We ran PW91 on orthorhombic SnHfO$_4$ (Cmmm, no. 65) and found that its unit cell volume is 152.0 Å³ and its number of atoms in the cell is 12. When orthorhombic Ca$_2$OCl$_2$ (Cmmm, no. 65) is calculated with DFT-PBEsol, the unit cell volume is 201.6 Å³ and the number of formula units Z is 2. We ran GFN1-xTB (tight binding) on WSSe (P-3m1) and found that its unit cell volume (Z = 2) is 107.7 Å³ and its volume per atom is 17.94 Å³. When tetragonal GaSc$_2$N$_3$ (I4/mmm, no. 139) is calculated with DFT-PBE, the unit cell volume (12 atoms) is 132.7 Å³.